Q: What does HSE06 give for Nb2O5 (niobium(V) oxide) [C2/c]?
A: The volume of the unit cell is 387.2 Å³ and the number of atoms in the cell is 28.